Simulation summary

B6As (Cmcm) / the RPA on formation and cohesion (on r2SCAN's orbitals) / cohesive energy E_coh from ACFDT-RPA: 5.40 eV/atom / RPA formation energy: -0.20 eV/atom
Ti2TaSi2 (P4/mbm) / the RPA on formation and cohesion (on r2SCAN's orbitals) / cohesive energy E_coh from ACFDT-RPA: 5.95 eV/atom
Pt2MnAl (I4/mmm) / the RPA on formation and cohesion (on r2SCAN's orbitals) / cohesive energy E_coh from ACFDT-RPA: 5.06 eV/atom